First-principles data

- anti-ThCr2Si2-type La2BiO2: r²SCAN, for the best-conducting or the mean polarisation energy of the lowest plasmon for the best-conducting or the mean polarisation 2.02 eV
- ordered Hf0.25Zr0.75S2 (space group R-3m): r²SCAN + SOC (remark: The undoped crystal's own electrons and holes change the coefficient by 10 μV/K or more up to 10¹⁸ per cm³ at 900 K, and the second set's often at heavier doping and lower temperature too. Those values hang on the gap, and on giving electrons and holes the same relaxation time. r2SCAN usually makes a gap too narrow. HSE06 gives these bands a gap of 1.60 eV) undoped Seebeck coefficient with scattering by density of states (600 K) -497 μV/K, undoped Seebeck coefficient with scattering by density of states (900 K) -280 μV/K
- MnPd6Ga5 (space group Cmmm): r²SCAN net magnetic moment 0.36 μB per atom
- tetragonal WO3(001) deposited on cubic SiGe(110): r²SCAN+rVV10 work of separation 1.05 J/m², shortest distance across 1.63 Å, interface dipole 1.06 eV
- Ag2NbO2(PO4) (space group C2/m): r²SCAN + SOC r2SCAN gap with the coupling 2.72 eV
- Ba3Y2O6 (space group Pbam): r²SCAN volume 17.9 Å³ per atom
- Sr4BiSbO (space group I4mm): r²SCAN and r²SCAN+rVV10 refractive indices for light polarised (across c) 2.789, refractive indices for light polarised (along c) 2.696
- ordered In0.2Ga0.8P0.4As0.6 (space group R3m), biaxially strained by +1.2% in the (0001) plane: r²SCAN lowest optical phonon at the zone centre (negative if imaginary) 43.82 cm⁻¹
- orthorhombic InGaN2(100) [wurtzite (11-20)] with a cubic RbF(100) overlayer: r²SCAN+rVV10 with HSE06 band edges valence offset (film less substrate) -4.67 eV, conduction offset (film less substrate) 1.48 eV
- PtP2O6F2 (space group P-3), electrons as charge carriers: r²SCAN + SOC (remark: The electrons are so heavy that they may hop rather than move in bands, which the calculation assumes) Seebeck coefficient at 600 K (doping 1e+18 per cm³) -878 μV/K, Seebeck coefficient at 600 K (doping 1e+19 per cm³) -680 μV/K, Seebeck coefficient at 600 K (doping 1e+20 per cm³) -481 μV/K, Seebeck coefficient at 600 K (doping 1e+21 per cm³) -282 μV/K
- TaNbSe3 (space group P21/m): r²SCAN unscreened plasma energy of free electrons 1.96 eV, least unscreened plasma energy over polarisations 1.42 eV, lowest plasmon 21.17 eV, sunlight absorbed by an opaque piece 60 %, daylight through a 10 nm film 37 %, width of hyperbolic range 0.00 eV
- La2Ni2Al (space group C2/c), (001) surface, ending in Al over La: r²SCAN work function 3.44 eV
- Li2CuN (space group Pnma): r²SCAN shifted to the HSE06 gap refractive index at long wavelengths 2.85, electronic permittivity 8.10, refractive index at 589 nm 2.92, birefringence at long wavelengths 0.573, birefringence at 589 nm 0.755, onset of direct absorption at 1 per μm 1.24 eV
- CuZn(110) on La2SiO5(−101) (X1 oxyorthosilicate structure): r²SCAN+rVV10 with HSE06 band edges electron barrier 2.66 eV
- Zr2FeGe2 (space group C2/m): r²SCAN electrons per atom (filled shells, Zr 4d) 3.1, band centre from the Fermi level (filled shells, Zr 4d) -2.16 eV, electrons per atom (filled shells, Fe 3d) 6.8, band centre from the Fermi level (filled shells, Fe 3d) -2.45 eV, electrons per atom (filled shells, Ge 4s) 1.3, band centre from the Fermi level (filled shells, Ge 4s) -9.46 eV
- Sc6MnNi (space group Aea2): r²SCAN formation energy -0.01 eV per atom
- Sr2Ga3Ge (space group Pmm2): r²SCAN permittivity at 633 nm (ε1) 13, permittivity at 633 nm (ε2) 19
- TbRu2Si2 (space group I4/mmm): r²SCAN interband ε2 (0.5 eV) 38, interband ε2 (0.75 eV) 31, interband ε2 (1 eV) 18, interband ε2 (1.25 eV) 15, interband ε2 (1.5 eV) 9.5, interband ε2 (2 eV) 15
- Ca2MnI6 (space group P-31m): rev-vdW-DF2 lattice constant a 7.525 Å, lattice constant c 6.926 Å, density 4.383 g/cm³, mean distance to the nearest neighbour 2.971 Å, shortest distance from I to its first shell of neighbours 2.930 Å, longest distance from I to its first shell of neighbours 3.113 Å
- Pt3Te8 (space group R-3): Eliashberg theory (on r²SCAN's linear response, with PBEsol's spin-orbit correction) Sommerfeld coefficient γ in r2SCAN, with any correction for spin-orbit coupling 11.35 mJ/(mol K²), superconducting temperature by anisotropic Eliashberg theory in r2SCAN, with any correction for spin-orbit coupling 1.1 K, electron-phonon coupling λ 0.52, superconducting temperature by isotropic Eliashberg theory 0.8 K, London penetration depth without defects in r2SCAN, with any correction for spin-orbit coupling 156 nm, coherence length without defects in r2SCAN, with any correction for spin-orbit coupling 316 nm
- tetragonal MoO2(100) deposited on rhombohedral Cr2O3(01-12): r²SCAN+rVV10 shortest distance across 1.89 Å, interface dipole 2.26 eV
- BaAl2Se2S2 (space group Cccm): r²SCAN+rVV10 energy above hull 7 meV/atom, cohesive energy 4.66 eV/atom, density 3.63 g/cm³
- K2AgRhF6 (space group Fm-3m): r²SCAN shifted to the HSE06 gap onset of direct absorption at 10 per μm 4.53 eV, direct absorption at 589 nm 0.00 per μm, efficiency of an ideal solar cell 0.5 μm thick by direct absorption 0.0 %
- Li4NpO5 (space group I4/m): r²SCAN+U largest spin moment within a sphere 1.00 μB
- ErTmO2Se (space group P21/m): r²SCAN volume 17.7 Å³ per atom
- Ca2AuZn2 (space group C2/m): r²SCAN permittivity at 633 nm (ε1) -11, permittivity at 633 nm (ε2) 12
- MnBr2 (space group P-3m1): r²SCAN+U+rVV10 bulk modulus 22 GPa [experiment: bulk modulus 18.7 GPa]
- La2Ni3ZnP4 (space group P-4m2): r²SCAN field gradient Vzz (La) -2.10 ×10²¹ V/m², field gradient's asymmetry (La) 0.00, quadrupole coupling size (La) 10.5 MHz, highest NQR line (La) 2.25 MHz, field gradient Vzz (Zn) -0.43 ×10²¹ V/m², field gradient's asymmetry (Zn) 0.00
- Si, C_Si-C_Si: HSE binding energy (positive if they attract) (Fermi level at the valence band's top) -1.51 eV, binding energy (positive if they attract) (Fermi level at mid-gap) -1.48 eV, binding energy (positive if they attract) (Fermi level at the conduction band's bottom) -0.71 eV, binding energy (positive if they attract) (between neutral defects) -1.51 eV
- V6Ga2H (space group P-4m2): r²SCAN volume 12.7 Å³ per atom
- 2H-WS2 (space group P63/mmc), interstitial Fe: r²SCAN+rVV10 with HSE06 band edges zero phonon line (hole capture at charge 0) 0.87 eV, relaxation energy (hole capture at charge 0) 0.17 eV, mean phonon energy (hole capture at charge 0) 40 meV, lower bound on the Huang Rhys factor (hole capture at charge 0) 4.3, classical barrier to nonradiative capture (hole capture at charge 0) 0.71 eV, emission peak if radiative (hole capture at charge 0) 0.70 eV
- TaNi6Ga (space group P-6m2): r²SCAN mean Bader charge (Ta) 1.30 e, mean Bader charge (Ni) -0.30 e, mean Bader charge (Ga) 0.52 e